First-principles data

r2SCAN+rVV10 run on triclinic C13H15N5O2S [P-1] finished: sulfur electric field gradient (V_zz) = 19.9 ×10²¹ V/m², asymmetry parameter η of the S EFG tensor = 0.81, magnitude of e²qQ/h at the S site = 33.4 MHz, S NQR frequency ν_NQR (highest line) = 18.4 MHz
r2SCAN meta-GGA run on tetragonal Rb2KCuF6 [I4/m] finished: rubidium electric field gradient (V_zz) = -0.63 ×10²¹ V/m², asymmetry parameter η of the Rb EFG tensor = 0.00, magnitude of e²qQ/h at the Rb site = 2.04 MHz, Rb NQR frequency ν_NQR (highest line) = 1.02 MHz, potassium electric field gradient (V_zz) = 0.066 ×10²¹ V/m², asymmetry parameter η of the K EFG tensor = 0.11
r2SCAN meta-GGA run on orthorhombic Y5ZrIr6 [Immm] finished: zirconium electric field gradient (V_zz) = -2.27 ×10²¹ V/m², asymmetry parameter η of the Zr EFG tensor = 0.18, magnitude of e²qQ/h at the Zr site = 9.64 MHz, Zr NQR frequency ν_NQR (highest line) = 2.87 MHz
r2SCAN meta-GGA run on scheelite-type zirconium silicate finished: oxygen electric field gradient (V_zz) = 6.31 ×10²¹ V/m², asymmetry parameter η of the O EFG tensor = 0.92, magnitude of e²qQ/h at the O site = 3.90 MHz, O NQR frequency ν_NQR (highest line) = 1.05 MHz
r2SCAN+rVV10 run on CsI2Br [Pnma] finished: cesium electric field gradient (V_zz) = -1.48 ×10²¹ V/m², asymmetry parameter η of the Cs EFG tensor = 0.42, magnitude of e²qQ/h at the Cs site = 0.122 MHz, Cs NQR frequency ν_NQR (highest line) = 0.026 MHz, bromine electric field gradient (V_zz) = 32.4 ×10²¹ V/m², asymmetry parameter η of the Br EFG tensor = 0.01
r2SCAN+rVV10 run on triclinic C10H10N4O [P-1] finished: oxygen electric field gradient (V_zz) = -13.7 ×10²¹ V/m², asymmetry parameter η of the O EFG tensor = 0.85, magnitude of e²qQ/h at the O site = 8.50 MHz, O NQR frequency ν_NQR (highest line) = 2.30 MHz
r2SCAN meta-GGA run on tetragonal FePt6Au [P4/mmm] finished: iron electric field gradient (V_zz) = -0.36 ×10²¹ V/m², asymmetry parameter η of the Fe EFG tensor = 0.00
r2SCAN+U run on Rb3CoO4 [Imm2] finished: cobalt electric field gradient (V_zz) = -1.87 ×10²¹ V/m², asymmetry parameter η of the Co EFG tensor = 0.51, magnitude of e²qQ/h at the Co site = 19.0 MHz, Co NQR frequency ν_NQR (highest line) = 3.95 MHz
r2SCAN+rVV10 run on tetragonal CsCmS4 [P4/nbm] finished: cesium electric field gradient (V_zz) = -12.4 ×10²¹ V/m², asymmetry parameter η of the Cs EFG tensor = 0.00, magnitude of e²qQ/h at the Cs site = 1.03 MHz, Cs NQR frequency ν_NQR (highest line) = 0.221 MHz, sulfur electric field gradient (V_zz) = 25.6 ×10²¹ V/m², asymmetry parameter η of the S EFG tensor = 0.05
r2SCAN+rVV10 run on triclinic C14H14F6N2O6S2 [P-1] finished: nitrogen electric field gradient (V_zz) = 2.12 ×10²¹ V/m², asymmetry parameter η of the N EFG tensor = 0.14, magnitude of e²qQ/h at the N site = 1.05 MHz, N NQR frequency ν_NQR (highest line) = 0.823 MHz, sulfur electric field gradient (V_zz) = 2.76 ×10²¹ V/m², asymmetry parameter η of the S EFG tensor = 0.53
r2SCAN+U run on Ca2CoTeO6 [P21/c] finished: calcium electric field gradient (V_zz) = -2.40 ×10²¹ V/m², asymmetry parameter η of the Ca EFG tensor = 0.25, magnitude of e²qQ/h at the Ca site = 2.37 MHz, Ca NQR frequency ν_NQR (highest line) = 0.504 MHz, cobalt electric field gradient (V_zz) = 9.40 ×10²¹ V/m², asymmetry parameter η of the Co EFG tensor = 0.15
r2SCAN+rVV10 run on triclinic C14H13N2O6V [P-1] finished: vanadium electric field gradient (V_zz) = -3.84 ×10²¹ V/m², asymmetry parameter η of the V EFG tensor = 0.10, magnitude of e²qQ/h at the V site = 4.83 MHz, V NQR frequency ν_NQR (highest line) = 1.03 MHz
r2SCAN meta-GGA run on Zr2Ir5Sn [Pbam] finished: zirconium electric field gradient (V_zz) = -2.93 ×10²¹ V/m², asymmetry parameter η of the Zr EFG tensor = 0.18, magnitude of e²qQ/h at the Zr site = 12.5 MHz, Zr NQR frequency ν_NQR (highest line) = 3.72 MHz, tin electric field gradient (V_zz) = -5.70 ×10²¹ V/m², asymmetry parameter η of the Sn EFG tensor = 0.71
r2SCAN meta-GGA run on tetragonal SrNi2AsP [I4mm] finished: phosphorus electric field gradient (V_zz) = 2.63 ×10²¹ V/m², asymmetry parameter η of the P EFG tensor = 0.00
r2SCAN meta-GGA run on rhombohedral V7Al [R-3m] finished: aluminum electric field gradient (V_zz) = 0.78 ×10²¹ V/m², asymmetry parameter η of the Al EFG tensor = 0.00, magnitude of e²qQ/h at the Al site = 2.78 MHz, Al NQR frequency ν_NQR (highest line) = 0.833 MHz
r2SCAN meta-GGA run on monoclinic Na2U2ZrS6 [C2/m] finished: sodium electric field gradient (V_zz) = -0.27 ×10²¹ V/m², asymmetry parameter η of the Na EFG tensor = 0.14, magnitude of e²qQ/h at the Na site = 0.687 MHz, Na NQR frequency ν_NQR (highest line) = 0.345 MHz, zirconium electric field gradient (V_zz) = -2.49 ×10²¹ V/m², asymmetry parameter η of the Zr EFG tensor = 0.09
r2SCAN meta-GGA run on Au4GaSn [C2/m] finished: gallium electric field gradient (V_zz) = -10.2 ×10²¹ V/m², asymmetry parameter η of the Ga EFG tensor = 0.60, magnitude of e²qQ/h at the Ga site = 42.2 MHz, Ga NQR frequency ν_NQR (highest line) = 22.3 MHz, tin electric field gradient (V_zz) = -17.7 ×10²¹ V/m², asymmetry parameter η of the Sn EFG tensor = 0.33
r2SCAN meta-GGA run on Sc2Mn4Si5 [Ibam] finished: scandium electric field gradient (V_zz) = 0.66 ×10²¹ V/m², asymmetry parameter η of the Sc EFG tensor = 0.17, magnitude of e²qQ/h at the Sc site = 3.49 MHz, Sc NQR frequency ν_NQR (highest line) = 0.746 MHz
r2SCAN+rVV10 run on orthorhombic MeCN (C2H3N) [Cmc2_1] finished: nitrogen electric field gradient (V_zz) = -7.52 ×10²¹ V/m², asymmetry parameter η of the N EFG tensor = 0.00, magnitude of e²qQ/h at the N site = 3.72 MHz, N NQR frequency ν_NQR (highest line) = 2.79 MHz
r2SCAN meta-GGA run on tetragonal Ca5RhAg4 [P4/mmm] finished: rhodium electric field gradient (V_zz) = 1.26 ×10²¹ V/m², asymmetry parameter η of the Rh EFG tensor = 0.00
r2SCAN+rVV10 run on Rb5AtCl4 [C2/m] finished: astatine electric field gradient (V_zz) = 9.70 ×10²¹ V/m², asymmetry parameter η of the At EFG tensor = 0.70
r2SCAN meta-GGA run on CuAu7 [Fm-3m] finished: copper electric field gradient (V_zz) = 0.00 ×10²¹ V/m²
r2SCAN+rVV10 run on trigonal CdZnTeSe [P3m1] finished: tellurium electric field gradient (V_zz) = 16.0 ×10²¹ V/m², asymmetry parameter η of the Te EFG tensor = 0.00, selenium electric field gradient (V_zz) = -4.49 ×10²¹ V/m², asymmetry parameter η of the Se EFG tensor = 0.00
r2SCAN meta-GGA run on orthorhombic SnGeP2 [Ima2] finished: tin electric field gradient (V_zz) = -3.22 ×10²¹ V/m², asymmetry parameter η of the Sn EFG tensor = 0.19, germanium electric field gradient (V_zz) = -3.46 ×10²¹ V/m², asymmetry parameter η of the Ge EFG tensor = 0.15, magnitude of e²qQ/h at the Ge site = 16.4 MHz, Ge NQR frequency ν_NQR (highest line) = 2.72 MHz